First-principles data

(001) ThMnGe surface (space group #129)
functional: RPBE
C adsorption energy (RPBE): 3.13 eV